Simulation summary

Within r²SCAN+rVV10, Cs$_3$LaY$_2$S$_6$ [C2/m] is found to have a bulk modulus of 45 GPa.
Within r2SCAN, La2CuS4 [P21/m] is found to have a bulk modulus of 71 GPa.
Ag$_2$BiNi$_2$V$_2$O$_8$(AsO$_4$) [I4$_1$/acd] was studied in r²SCAN+U, where its bulk modulus equals 121 GPa.
Within r2SCAN, CaNiAl$_9$ [P6$_3$/mmc] is found to have a bulk modulus of 80 GPa.
GdC$_2$ [C2/m] was studied in PBEsol, where its bulk modulus equals 110 GPa.
Ca12Zn6Al [Im-3] was studied in r2SCAN, where its bulk modulus equals 28 GPa.
Within PET-MAD-S 1.6 (machine-learned potential), ZnIn$_2$SnSb$_4$ [I$\bar{4}$2m] is found to have a bulk modulus of 43 GPa.
La$_4$BiSbO$_4$ [Cmmm] was studied in SevenNet-l3i5 (machine-learned potential), where its bulk modulus equals 60 GPa.